DFT results

Rb3Cu2PdF9 in P-3m1 was studied in r2SCAN, where its volume of the conventional unit cell equals 213.2 Å³, its number of formula units Z equals 1 and its volume per atom equals 14.21 Å³.

LiGaO2 in I41/amd was studied in PBE, where its volume of the conventional unit cell (16 atoms) equals 144.8 Å³ and its volume per atom equals 9.050 Å³.

Within r2SCAN, Co2GaAs in Pmm2 is found to have a volume of the conventional unit cell (12 atoms) of 162.6 Å³.

MnB4 in P21/c was studied in LDA, where its volume of the conventional unit cell (Z = 4) equals 138.2 Å³.

CuAu2Ag6Sn3 in C2/m was studied in PET-OMAD-S (machine-learned potential), where its volume of the conventional unit cell equals 427.8 Å³ and its number of formula units Z equals 2.

Within WC, Ga3N2As in Imm2 is found to have a volume of the conventional unit cell of 178.2 Å³ and a number of atoms in the cell of 12.

Within HSE06, In2PdAu3Sn3 in P3m1 is found to have a volume of the conventional unit cell of 209.8 Å³, a number of atoms in the cell of 9 and a volume per atom of 23.32 Å³.

Within r2SCAN+rVV10, CsAg2NbCl8 in P-1 is found to have a volume of the conventional unit cell of 344.9 Å³ and a number of formula units Z of 1.

Within r2SCAN+rVV10, Y4CN in Imma is found to have a volume of the conventional unit cell (Z = 4) of 520.3 Å³.

Within r2SCAN, Hf2Sn in P63/mmc is found to have a volume of the conventional unit cell (6 atoms) of 127.9 Å³.

Within optB86b-vdW, InSb in R-3m is found to have a volume of the conventional unit cell (hexagonal axes) of 170.3 Å³ and a number of atoms in the cell of 6.

MgRhCu2 in P4/mmm was studied in SCAN, where its volume of the conventional unit cell (4 atoms) equals 51.94 Å³.

Within r2SCAN, CsCr5S8 in C2/m is found to have a volume of the conventional unit cell of 540.7 Å³ and a number of atoms in the cell of 28.

La2P2SeS in Pnma was studied in PBEsol, where its volume of the conventional unit cell (24 atoms) equals 556.0 Å³ and its volume per atom equals 23.17 Å³.

Tl3PS4 in Pnma was studied in revTPSS, where its volume of the conventional unit cell (32 atoms) equals 864.6 Å³ and its volume per atom equals 27.02 Å³.

Within r2SCAN+SOC, NaAgAsCl6 in C2 is found to have a volume of the conventional unit cell of 463.2 Å³ and a number of formula units Z of 2.

Within PBEsol, Na3WO3F3 in R3 is found to have a volume of the conventional unit cell (hexagonal axes, Z = 3) of 401.1 Å³ and a volume per atom of 13.37 Å³.

Ti4GaIn in P-6m2 was studied in PET-MAD-S 1.6 (machine-learned potential), where its volume of the conventional unit cell equals 103.6 Å³ and its number of atoms in the cell equals 6.

Within PBEsol, PbS in R3m is found to have a volume of the conventional unit cell (hexagonal axes, Z = 9) of 551.2 Å³ and a volume per atom of 30.62 Å³.

Within r2SCAN, BiIn2GaO6 in R3 is found to have a volume of the conventional unit cell (hexagonal axes) of 384.6 Å³, a number of atoms in the cell of 30 and a volume per atom of 12.82 Å³.

EuPaO4 in I41/amd was studied in r2SCAN, where its volume of the conventional unit cell equals 317.0 Å³ and its number of atoms in the cell equals 24.

IrSiO4 in Cmmm was studied in r2SCAN, where its volume of the conventional unit cell (156 atoms) equals 1446 Å³.

Nb2Fe in I4/mcm was studied in r2SCAN, where its volume of the conventional unit cell (Z = 4) equals 186.5 Å³.

Within r2SCAN, CuGe2P3 in Cc is found to have a volume of the conventional unit cell of 458.3 Å³ and a number of atoms in the cell of 24.